Simulation summary

AgAlCr4Se8 [F-43m] by r2SCAN meta-GGA => total spin moment 12.00 μB/formula unit